When MoMn in Cmmm is calculated with GGA-PBE (remark: another spin order may be lower), the total magnetic moment is 1.48 μB per formula unit. When Ag₂ZnSnS₄ in I-42m, tetragonal is calculated with r2SCAN+rVV10, the total magnetic moment is 0.00 μB per formula unit. When YMgCu₁₀ in R3m, rhombohedral is calculated with r²SCAN, the total magnetic moment is 0.00 μB per formula unit. We ran r2SCAN+U on RaFe₂F₇ in P-1, triclinic and found that its total magnetic moment is 1.0 μB per formula unit. We ran r²SCAN on Ti₅Mn₄Ru in P4/mmm, tetragonal and found that its total magnetic moment is 3.5 μB per formula unit. We ran HSE on TiCrO4 in Pmn21 and found that its total magnetic moment is 2.00 μB per formula unit. When Mn₂FeB₂ in P4/mbm, tetragonal is calculated with r²SCAN, the total magnetic moment is 6.54 μB per formula unit. We ran r2SCAN+rVV10 on BiScSe₃ in C2/m, monoclinic and found that its total magnetic moment is 0.00 μB per formula unit. We ran GGA-PBE on Mn₅Co₄Pd in P4/mmm, tetragonal (remark: another spin order may be lower) and found that its total magnetic moment is 20.88 μB per formula unit. When HfSe₂Cl₂ in C2/m, monoclinic is calculated with r2SCAN+rVV10, the total magnetic moment is 0.00 μB per formula unit. When TlMnFeSe₃ in C222₁, orthorhombic is calculated with r²SCAN, the total magnetic moment is 0.00 μB per formula unit. When Ca₃NiMnO₆ in R-3c, rhombohedral is calculated with r²SCAN, the total magnetic moment is 0.00 μB per formula unit.